PBEsol gives Sr2ZrHfO6 (Amm2) a unit cell volume of 279.4 Å³ and a number of formula units Z of 2. r²SCAN predicts that Rh16HfW7O48 (Fmmm) has a unit cell volume (288 atoms) of 3122 Å³ and a volume per atom of 10.84 Å³. r²SCAN+rVV10 predicts that Ca2LiGe3Al4 (P-4m2) has a unit cell volume of 197.6 Å³ and a number of formula units Z of 1. PET-OMat-S (machine-learned potential) predicts that Mg3Cd2ZnSe6 (P-4m2) has a unit cell volume (12 atoms) of 327.8 Å³. PBEsol+U predicts that SrPtO3 (P63mc) has a unit cell volume of 143.4 Å³ and a number of atoms in the cell of 10. r²SCAN gives ordered Mg0.2Zn0.8Te (I-4) a unit cell volume of 591.5 Å³, a number of atoms in the cell of 20 and a volume per atom of 29.58 Å³. rigid-ion Morse (force field) gives Ca2SnO4 (Pbam) a unit cell volume (14 atoms) of 184.3 Å³. r²SCAN+U gives Li2CrO4 (R-3) a unit cell volume (hexagonal axes) of 1569 Å³, a number of formula units Z of 18 and a volume per atom of 12.45 Å³. PBEsol predicts that body-centered tetragonal In has a unit cell volume of 51.05 Å³ and a number of atoms in the cell of 2. HSE06 gives matlockite-type BaClF a unit cell volume (Z = 2) of 141.5 Å³ and a volume per atom of 23.59 Å³. PBE+D3(BJ) gives Al4TeSe2S (P3m1) a unit cell volume (8 atoms) of 200.5 Å³ and a volume per atom of 25.07 Å³. PET-OMat-S (machine-learned potential) gives LaPdGe2Si (I4mm) a unit cell volume of 197.9 Å³ and a number of formula units Z of 2.